At the r2SCAN level, Ba2Pt7O18 (space group P-1) shows a net spin moment (with spin-orbit coupling) of 0.11 μB per formula unit.